Q: What does r²SCAN give for the Si(001) surface with 2 added P and 2 added H (configuration 852613)?
A: The total energy change from the initial state is -3.51 eV.